{"formula": "Ba₂EuSb₂", "sg": "No. 164", "xc": "PBEsol", "unit cell volume (Z = 1) [Å³]": 199.2}
{"formula": "HfTaC", "sg": "No. 160", "xc": "PBEsol", "cell volume (hexagonal axes) [Å³]": 132.3, "number of atoms in the cell": 9}
{"formula": "Nd₃Fe₆Rh₃Si₅", "sg": "No. 189", "xc": "PBE", "unit cell volume [Å³]": 247.4, "number of atoms in the cell": 17}
{"formula": "CdSiS", "sg": "No. 156", "xc": "r2SCAN+rVV10", "unit-cell volume (Z = 1) [Å³]": 65.00, "volume per atom [Å³]": 21.67}
{"formula": "L12 Pt₃Ga", "sg": "No. 221", "xc": "PBEsol", "cell volume V [Å³]": 58.83, "number of atoms in the cell": 4}
{"formula": "LuMgTi₄Co₆", "sg": "No. 139", "xc": "PET-OMat-S (machine-learned potential)", "cell volume V [Å³]": 335.8, "number of formula units Z": 2}
{"formula": "rutile-type magnesium dihydride", "xc": "r²SCAN", "unit-cell volume (Z = 2) [Å³]": 59.78}
{"formula": "Sr₂HfTiO₆", "sg": "No. 127", "xc": "PBEsol", "cell volume (20 atoms) [Å³]": 251.8, "volume per atom [Å³]": 12.59}
{"formula": "NbGa", "sg": "Cmcm", "xc": "PBEsol", "conventional cell volume (8 atoms) [Å³]": 129.3}
{"formula": "CrTi₄N₅", "sg": "No. 87", "xc": "r²SCAN", "volume of the conventional unit cell [Å³]": 187.6, "number of formula units Z": 2, "volume per atom [Å³]": 9.380}
{"formula": "PbPdPtO₆", "sg": "No. 146", "xc": "r2SCAN+rVV10", "conventional cell volume (hexagonal axes, 27 atoms) [Å³]": 326.4}
{"formula": "Sc₂Zn₅Ga", "sg": "No. 63", "xc": "r²SCAN", "cell volume (Z = 4) [Å³]": 537.3}